{"formula": "InBr₃", "sg": "No. 12", "case": "negative charge carriers (e⁻)", "xc": "HSE06+SOC", "Seebeck coefficient α for a doping density of 1e+18/cm³ at 300 K [μV K⁻¹]": -372, "Seebeck coefficient α for a doping density of 1e+19/cm³ at 300 K [μV K⁻¹]": -189, "Seebeck coefficient α for a doping density of 1e+20/cm³ at 300 K [μV K⁻¹]": -100, "Seebeck coefficient α for a doping density of 1e+21/cm³ at 300 K [μV K⁻¹]": -49}
{"formula": "full-Heusler Fe₂TaAl", "xc": "r2SCAN meta-GGA", "specific isochoric heat capacity cv at T = 298 K [J/g·K]": 0.272}
{"formula": "ZrCuSiAs-type LaMnAsO", "sg": "No. 129", "xc": "r2SCAN meta-GGA", "one-dimensional rms displacement of La atoms at 0 K [Å]": 0.033, "one-dimensional rms displacement of Mn atoms at 0 K [Å]": 0.046, "one-dimensional rms displacement of As atoms at 0 K [Å]": 0.042, "one-dimensional rms displacement of O atoms at 0 K [Å]": 0.057}
{"formula": "scheelite TmVO₄", "xc": "r2SCAN meta-GGA", "modulus of elasticity in shear [GPa]": 69, "elastic modulus (E) [GPa]": 181}
{"formula": "La₂IrAl₃", "sg": "No. 194", "xc": "r2SCAN meta-GGA", "magnetic moment at the La site [μB]": 0.05}
{"formula": "C₁₁H₁₃Br₂N₃Ni", "sg": "No. 2", "xc": "r²SCAN+rVV10", "minimum H–C interatomic distance [Å]": 1.08, "minimum N–C interatomic distance [Å]": 1.34, "minimum N–Ni interatomic distance [Å]": 1.98, "minimum Ni–Br interatomic distance [Å]": 2.41}
{"formula": "dolomite-type MgSn(BO₃)₂", "xc": "strained cells' stresses (r²SCAN+rVV10)", "longitudinal modulus M passed to AMSET [GPa]": 284}
{"formula": "ZnTlAsSe", "sg": "R3m", "xc": "PET-OMat-S (machine-learned potential)", "frequency of the lowest Γ-point optical mode (negative values denote imaginary frequencies) [cm⁻¹]": 35.49}